Computed values

Crystal  Symmetry  Theory  Result
B2 MnZn  Pm-3m, no. 221  r2SCAN, by a search for non-collinear orders  total magnetization from a noncollinear calculation 2.29 μB per formula unit
Sr₂Pt₂Au  Immm, no. 71  DFT (r2SCAN)  Fermi-level density of states g(E_F) in the presence of SOC 0.34 per eV per atom
Sr₂PtSi₃  P6/mmm, no. 191  DFT (r2SCAN)  cell volume per atom 23 Å³/atom
Cs₂Sb₄O₇  P-1, no. 2  DFT (r2SCAN)  E_hull 0.0 meV atom⁻¹; E_coh per atom 3.97 eV/atom; density ρ 4.89 g/cm3; energy of formation including the spin-orbit interaction -1.541 eV/atom